First-principles data

| compound | symmetry | case | functional | remark | result |
|---|---|---|---|---|---|
| Ni₄Cu₃Co | No. 123 | - | PBEsol | - | formation enthalpy 0.03 eV atom⁻¹ |
| ZnPtNiMn | No. 119 | - | r2SCAN | - | absolute value of eQV_zz/h at the nickel nucleus 9.57 MHz; highest Ni NQR frequency 4.78 MHz; main component Vzz of the EFG tensor at Zn -1.02 ×10²¹ V/m²; Zn quadrupolar asymmetry parameter ηQ 0.00; absolute value of eQV_zz/h at the zinc nucleus 3.02 MHz; highest Zn NQR frequency 0.906 MHz |
| perovskite-type Rh₃NdB | - | - | r2SCAN | - | elastic constant C11 330 GPa; elastic constant C12 113 GPa; elastic constant C44 70.1 GPa |
| SnCdRbCs | No. 11 | - | r2SCAN | - | mean Bader charge on cesium atoms 0.67 e; mean Bader charge on rubidium atoms 0.71 e; mean Bader charge on cadmium atoms -0.29 e; mean Bader charge on tin atoms -1.08 e |
| ZnMgSr₂ | - | film, in (110) orientation,, about 8 Å thick | LDA | - | theoretical bandgap 0.00 eV |
| Sb₂H₃P₃O₉ | No. 2 | - | r2SCAN | - | band gap pressure coefficient -162 meV/GPa; theoretical dE_g/d ln V 2.42 eV; theoretical direct band gap deformation potential ∂Eg,dir/∂ln V 1.58 eV; modulus of hydrostatic compression 14.9 GPa |
| Ag₆BaP₂ | No. 123 | - | r2SCAN | - | 5p-projected electron count per Ba site in the occupied bands 6.0; barycentre of the filled part of the Ba 5p band referenced to the Fermi energy -13.68 eV; 4d-projected electron count per Ag site in the occupied bands 9.8; barycentre of the filled part of the Ag 4d band referenced to the Fermi energy -4.79 eV; 3p-projected electron count per P site in the occupied bands 4.3; barycentre of the filled part of the P 3p band referenced to the Fermi energy -2.78 eV |
| Na4Cr3UO14 | P-1 | - | r2SCAN | - | theoretical minimum direct band gap with spin-orbit coupling 2.26 eV |
| NaLi3B2F10 | C2/m | -0.5% biaxial strain in the (001) plane | r2SCAN | - | wavenumber of the lowest-lying optical phonon at the Brillouin zone centre (negative if imaginary) 45.71 1/cm |
| Al₃Fe₂Ru | No. 123 | neutral Ru antisite on the Al site (Ru_Al) (8-fold site), 24-atom cell | PBEsol | doubtful: it relaxed to a cell whose proportions differ from the given one's by over 8% | density of states within about 0.4 eV of the Fermi energy 1.005 states/eV per atom; DOS spin polarization near EF -20.23 %; total spin magnetic moment of the cell 4.714 μ_B; maximum site-projected spin moment 0.680 μ_B |
| SiO2 | C2 | - | non-SCC DFTB (tight binding) | - | wavenumber of the lowest-lying optical phonon at the Brillouin zone centre (negative if imaginary) 43.12 1/cm |
| Al₄PtBa | No. 51 | - | r2SCAN | - | unscreened Drude plasma energy 3.06 eV; smallest eigenvalue of the unscreened plasma frequency tensor 2.42 eV; lowest plasmon frequency 12.65 eV; total solar absorptance of an opaque surface 45 %; T_lum (film thickness 10 nm) 21 %; width of the photon-energy range with hyperbolic dispersion 0.00 eV |